Simulation summary

| formula | space group | method | C_v(50 K) [J/(mol K)] | C_v(100 K) [J/(mol K)] | C_v(200 K) [J/(mol K)] | C_v(298 K) [J/(mol K)] | C_v(600 K) [J/(mol K)] | C_v(1000 K) [J/(mol K)] | observed |
|---|---|---|---|---|---|---|---|---|---|
| monoclinic HNa2O4P | P21/c, #14 | DFT-r2SCAN | 24.8 | 62.4 | 104.0 | 128.0 | 165.6 | 182.4 | HNa2O4P (P21/m): heat capacity = 32.34 cal/(mol K) (298.15 K, adiabatic calorimetry) |
| rhombohedral Ge5Te6 | R-3m, #166 | r2SCAN+rVV10 | 143 | 226 | 261 | 268 | 273 | 274 | - |
| NaInTe2 | I4/mcm | r2SCAN+rVV10 | 57.2 | 83.6 | 95.2 | 97.6 | 99.2 | 99.6 | - |
| orthorhombic GeMg2O4 | Imma, #74 | DFT-r2SCAN | 7.0 | 32.2 | 89.6 | 123.9 | 158.9 | 168.7 | - |
| ZnGa2Se3S | P1 | DFT-r2SCAN | 52.5 | 106.4 | 149.8 | 162.4 | 171.5 | 173.6 | - |
| Ag2MnP2S6 | C2/c | r2SCAN+rVV10 | 73 | 140 | 210 | 239 | 264 | 271 | - |
| tetragonal AgCaFTe | P4/nmm, #129 | DFT-r2SCAN | 39.2 | 70.0 | 89.6 | 94.8 | 98.4 | 99.2 | - |
| trigonal AlGeHSr | P3m1, #156 | DFT-r2SCAN | 23.2 | 46.0 | 65.2 | 74.4 | 89.2 | 95.2 | - |
| GdWO4Br | P-1 | DFT-r2SCAN | 44.1 | 84.0 | 121.8 | 139.3 | 161.7 | 169.4 | - |
| monoclinic NiO4W | P2/c, #13 | r2SCAN+U | 13.2 | 42.0 | 85.2 | 109.8 | 136.2 | 144.6 | heat capacity = 29.1 cal/(mol K) |
| tetragonal Co2KSe2 | I4/mmm, #139 | DFT-r2SCAN | 43.5 | 87.0 | 112.5 | 119.0 | 123.5 | 124.0 | - |
| rhombohedral InS | R-3m, #166 | r2SCAN+rVV10 | 16.2 | 29.4 | 42.0 | 46.0 | 48.8 | 49.6 | InS (Pnnm): heat capacity = 49.5 J/(mol K) |
| rhombohedral Ba3Lu4O9 | R3, #146 | DFT-r2SCAN | 93 | 190 | 296 | 341 | 382 | 392 | - |
| trigonal Al2O9SnSr3 | P-3m1, #164 | DFT-r2SCAN | 48 | 136 | 249 | 302 | 352 | 366 | - |
| MnAl2O4 | Imma | r2SCAN+U | 7.0 | 32.9 | 88.9 | 122.5 | 158.2 | 168.7 | MnAl2O4 (Fd-3m): heat capacity = 124.63 J/(mol K) (298 K) |
| cryolite-type F6FeNa3 | - | r2SCAN+U | 44 | 113 | 188 | 217 | 240 | 246 | - |